Simulation summary

According to DFT (r2SCAN), ZrV4Mo (F-43m) has an elastic constant C11 of 205 GPa, an elastic constant C12 of 172 GPa and an elastic constant C44 of 30.2 GPa.

According to DFT (r2SCAN), CoNi3Cu2 (P-3m1) has an average Co Bader charge of 0.23 e, an average Ni Bader charge of -0.08 e and an average Cu Bader charge of 0.00 e.